Calculated properties

Mo2TcSe3I (P-1)
functional: r²SCAN+rVV10
phononic thermal conductivity κ_ph parallel to the crystallographic a axis at 300 K from the BTE at the r2SCAN level: 7.31 W m-1 K-1
b-axis lattice thermal conductivity at 300 K from the Boltzmann transport equation with r2SCAN: 7.39 W m-1 K-1
c-axis lattice thermal conductivity at 300 K from the Boltzmann transport equation with r2SCAN: 6.99 W m-1 K-1
phonon mean free path at 50% cumulative lattice thermal conductivity at 300 K (BTE, r2SCAN): 126.7 nm
mean κ_lat at 300 K with no phonon–isotope scattering (r2SCAN phonon BTE): 7.31 W m-1 K-1
relative weight of four-phonon processes in the scattering of heat-conducting phonons at 300 K (r2SCAN Boltzmann transport): 1.6 %

CuMg30AlO32 (copper magnesium aluminum oxide) (P4/mmm)
functional: r2SCAN
phononic thermal conductivity κ_ph parallel to the crystallographic a axis at 300 K from the BTE at the r2SCAN level: 20.41 W m-1 K-1
b-axis lattice thermal conductivity at 300 K from the Boltzmann transport equation with r2SCAN: 20.41 W m-1 K-1
c-axis lattice thermal conductivity at 300 K from the Boltzmann transport equation with r2SCAN: 20.10 W m-1 K-1
phonon mean free path at 50% cumulative lattice thermal conductivity at 300 K (BTE, r2SCAN): 98.4 nm
mean κ_lat at 300 K with no phonon–isotope scattering (r2SCAN phonon BTE): 21.00 W m-1 K-1
relative weight of four-phonon processes in the scattering of heat-conducting phonons at 300 K (r2SCAN Boltzmann transport): 6.7 %

matlockite-type bismuth(III) oxyiodide
functional: r²SCAN+rVV10
phononic thermal conductivity κ_ph parallel to the crystallographic a axis at 300 K from the BTE at the r2SCAN level: 3.70 W m-1 K-1
b-axis lattice thermal conductivity at 300 K from the Boltzmann transport equation with r2SCAN: 3.70 W m-1 K-1
c-axis lattice thermal conductivity at 300 K from the Boltzmann transport equation with r2SCAN: 0.57 W m-1 K-1
phonon mean free path at 50% cumulative lattice thermal conductivity at 300 K (BTE, r2SCAN): 16.9 nm
mean κ_lat at 300 K with no phonon–isotope scattering (r2SCAN phonon BTE): 2.65 W m-1 K-1
Γ_4ph/Γ_total of heat-carrying phonons (r2SCAN+vdW, 300 K): 15.5 %

Ag2Ga2TeS3 (C2)
functional: r2SCAN
phononic thermal conductivity κ_ph parallel to the crystallographic a axis at 300 K from the BTE at the r2SCAN level: 0.69 W m-1 K-1
b-axis lattice thermal conductivity at 300 K from the Boltzmann transport equation with r2SCAN: 0.57 W m-1 K-1
c-axis lattice thermal conductivity at 300 K from the Boltzmann transport equation with r2SCAN: 0.72 W m-1 K-1
phonon mean free path at 50% cumulative lattice thermal conductivity at 300 K (BTE, r2SCAN): 6.6 nm
mean κ_lat at 300 K with no phonon–isotope scattering (r2SCAN phonon BTE): 0.65 W m-1 K-1
relative weight of four-phonon processes in the scattering of heat-conducting phonons at 300 K (r2SCAN Boltzmann transport): 23.8 %

Cd4TeS3 (Pmn2_1)
functional: r²SCAN+rVV10
phononic thermal conductivity κ_ph parallel to the crystallographic a axis at 300 K from the BTE at the r2SCAN level: 3.68 W m-1 K-1
b-axis lattice thermal conductivity at 300 K from the Boltzmann transport equation with r2SCAN: 3.49 W m-1 K-1
c-axis lattice thermal conductivity at 300 K from the Boltzmann transport equation with r2SCAN: 4.24 W m-1 K-1
phonon mean free path at 50% cumulative lattice thermal conductivity at 300 K (BTE, r2SCAN): 108.0 nm
mean κ_lat at 300 K with no phonon–isotope scattering (r2SCAN phonon BTE): 3.87 W m-1 K-1
relative weight of four-phonon processes in the scattering of heat-conducting phonons at 300 K (r2SCAN Boltzmann transport): 24.4 %

Mg4Te3S (Pmm2)
functional: r2SCAN
phononic thermal conductivity κ_ph parallel to the crystallographic a axis at 300 K from the BTE at the r2SCAN level: 10.22 W m-1 K-1
b-axis lattice thermal conductivity at 300 K from the Boltzmann transport equation with r2SCAN: 7.82 W m-1 K-1
c-axis lattice thermal conductivity at 300 K from the Boltzmann transport equation with r2SCAN: 7.62 W m-1 K-1
phonon mean free path at 50% cumulative lattice thermal conductivity at 300 K (BTE, r2SCAN): 102.1 nm
mean κ_lat at 300 K with no phonon–isotope scattering (r2SCAN phonon BTE): 8.97 W m-1 K-1
four-phonon contribution to the total scattering rate of heat-carrying phonons at 300 K (r2SCAN): 12.9 %

Zn3BeS4 (R3m)
functional: r²SCAN+rVV10
phononic thermal conductivity κ_ph parallel to the crystallographic a axis at 300 K from the BTE at the r2SCAN level: 21.20 W m-1 K-1
b-axis lattice thermal conductivity at 300 K from the Boltzmann transport equation with r2SCAN: 21.20 W m-1 K-1
c-axis lattice thermal conductivity at 300 K from the Boltzmann transport equation with r2SCAN: 17.75 W m-1 K-1
phonon mean free path at 50% cumulative lattice thermal conductivity at 300 K (BTE, r2SCAN): 172.6 nm
mean κ_lat at 300 K with no phonon–isotope scattering (r2SCAN phonon BTE): 21.55 W m-1 K-1
relative weight of four-phonon processes in the scattering of heat-conducting phonons at 300 K (r2SCAN Boltzmann transport): 12.3 %

ZnSnSbAs (Cc)
functional: r²SCAN+rVV10
phononic thermal conductivity κ_ph parallel to the crystallographic a axis at 300 K from the BTE at the r2SCAN level: 11.85 W m-1 K-1
b-axis lattice thermal conductivity at 300 K from the Boltzmann transport equation with r2SCAN: 11.43 W m-1 K-1
c-axis lattice thermal conductivity at 300 K from the Boltzmann transport equation with r2SCAN: 12.29 W m-1 K-1
phonon mean free path at 50% cumulative lattice thermal conductivity at 300 K (BTE, r2SCAN): 232.2 nm
mean κ_lat at 300 K with no phonon–isotope scattering (r2SCAN phonon BTE): 12.21 W m-1 K-1
relative weight of four-phonon processes in the scattering of heat-conducting phonons at 300 K (r2SCAN Boltzmann transport): 10.2 %

Ca2Si5N8 (Cc)
functional: r2SCAN
phononic thermal conductivity κ_ph parallel to the crystallographic a axis at 300 K from the BTE at the r2SCAN level: 7.00 W m-1 K-1
b-axis lattice thermal conductivity at 300 K from the Boltzmann transport equation with r2SCAN: 4.45 W m-1 K-1
c-axis lattice thermal conductivity at 300 K from the Boltzmann transport equation with r2SCAN: 7.51 W m-1 K-1
phonon mean free path at 50% cumulative lattice thermal conductivity at 300 K (BTE, r2SCAN): 69.1 nm
mean κ_lat at 300 K with no phonon–isotope scattering (r2SCAN phonon BTE): 6.30 W m-1 K-1
relative weight of four-phonon processes in the scattering of heat-conducting phonons at 300 K (r2SCAN Boltzmann transport): 8.2 %

PbGe3Te4 (R3m)
functional: r²SCAN+rVV10
phononic thermal conductivity κ_ph parallel to the crystallographic a axis at 300 K from the BTE at the r2SCAN level: 1.59 W m-1 K-1
b-axis lattice thermal conductivity at 300 K from the Boltzmann transport equation with r2SCAN: 1.59 W m-1 K-1
c-axis lattice thermal conductivity at 300 K from the Boltzmann transport equation with r2SCAN: 1.40 W m-1 K-1
phonon mean free path at 50% cumulative lattice thermal conductivity at 300 K (BTE, r2SCAN): 9.4 nm
mean κ_lat at 300 K with no phonon–isotope scattering (r2SCAN phonon BTE): 1.54 W m-1 K-1
relative weight of four-phonon processes in the scattering of heat-conducting phonons at 300 K (r2SCAN Boltzmann transport): 15.8 %

pyrochlore neodymium zirconium oxide
functional: r2SCAN
phononic thermal conductivity κ_ph parallel to the crystallographic a axis at 300 K from the BTE at the r2SCAN level: 1.61 W m-1 K-1
b-axis lattice thermal conductivity at 300 K from the Boltzmann transport equation with r2SCAN: 1.61 W m-1 K-1
c-axis lattice thermal conductivity at 300 K from the Boltzmann transport equation with r2SCAN: 1.61 W m-1 K-1
phonon mean free path at 50% cumulative lattice thermal conductivity at 300 K (BTE, r2SCAN): 24.6 nm
mean κ_lat at 300 K with no phonon–isotope scattering (r2SCAN phonon BTE): 1.62 W m-1 K-1
relative weight of four-phonon processes in the scattering of heat-conducting phonons at 300 K (r2SCAN Boltzmann transport): 20.7 %
measured: thermal conductivity 1.6 W/(m K), thermal conductivity 1.42 W/(m K) (pyrochlore, ceramic, 293 K, approximate value)

MgHg2Te3 (magnesium mercury telluride) (Cc)
functional: r²SCAN+rVV10
phononic thermal conductivity κ_ph parallel to the crystallographic a axis at 300 K from the BTE at the r2SCAN level: 0.43 W m-1 K-1
b-axis lattice thermal conductivity at 300 K from the Boltzmann transport equation with r2SCAN: 0.40 W m-1 K-1
c-axis lattice thermal conductivity at 300 K from the Boltzmann transport equation with r2SCAN: 0.49 W m-1 K-1
phonon mean free path at 50% cumulative lattice thermal conductivity at 300 K (BTE, r2SCAN): 26.5 nm
mean κ_lat at 300 K with no phonon–isotope scattering (r2SCAN phonon BTE): 0.44 W m-1 K-1
relative weight of four-phonon processes in the scattering of heat-conducting phonons at 300 K (r2SCAN Boltzmann transport): 36.0 %

ErSiO (R-3m)
functional: r2SCAN
phononic thermal conductivity κ_ph parallel to the crystallographic a axis at 300 K from the BTE at the r2SCAN level: 18.07 W m-1 K-1
b-axis lattice thermal conductivity at 300 K from the Boltzmann transport equation with r2SCAN: 18.07 W m-1 K-1
c-axis lattice thermal conductivity at 300 K from the Boltzmann transport equation with r2SCAN: 7.61 W m-1 K-1
phonon mean free path at 50% cumulative lattice thermal conductivity at 300 K (BTE, r2SCAN): 63.0 nm
mean κ_lat at 300 K with no phonon–isotope scattering (r2SCAN phonon BTE): 14.80 W m-1 K-1
relative weight of four-phonon processes in the scattering of heat-conducting phonons at 300 K (r2SCAN Boltzmann transport): 3.6 %

calcium lanthanum sulphide (CaLa2S4) (I-42d)
functional: r²SCAN+rVV10
phononic thermal conductivity κ_ph parallel to the crystallographic a axis at 300 K from the BTE at the r2SCAN level: 2.10 W m-1 K-1
b-axis lattice thermal conductivity at 300 K from the Boltzmann transport equation with r2SCAN: 2.10 W m-1 K-1
c-axis lattice thermal conductivity at 300 K from the Boltzmann transport equation with r2SCAN: 1.80 W m-1 K-1
phonon mean free path at 50% cumulative lattice thermal conductivity at 300 K (BTE, r2SCAN): 23.5 nm
mean κ_lat at 300 K with no phonon–isotope scattering (r2SCAN phonon BTE): 2.01 W m-1 K-1
relative weight of four-phonon processes in the scattering of heat-conducting phonons at 300 K (r2SCAN Boltzmann transport): 6.4 %
measured: CaLa2S4 (I-43d): thermal conductivity 1.7 W/(m K); CaLa2S4 (cubic, I-43d): thermal conductivity 1.7 W/(m K) (300 K)

InSCl (P2_1/c)
functional: r²SCAN+rVV10
phononic thermal conductivity κ_ph parallel to the crystallographic a axis at 300 K from the BTE at the r2SCAN level: 0.70 W m-1 K-1
b-axis lattice thermal conductivity at 300 K from the Boltzmann transport equation with r2SCAN: 1.71 W m-1 K-1
c-axis lattice thermal conductivity at 300 K from the Boltzmann transport equation with r2SCAN: 1.09 W m-1 K-1
phonon mean free path at 50% cumulative lattice thermal conductivity at 300 K (BTE, r2SCAN): 12.5 nm
mean κ_lat at 300 K with no phonon–isotope scattering (r2SCAN phonon BTE): 1.15 W m-1 K-1
relative weight of four-phonon processes in the scattering of heat-conducting phonons at 300 K (r2SCAN Boltzmann transport): 30.0 %